DFT results

Ir$_{3}$CuZn$_{4}$ [Cmcm] / WC (remark: doubtful: it includes the strain energy of another functional's geometry) / energy relative to the ordered I4/mmm structure: -10.30 meV atom⁻¹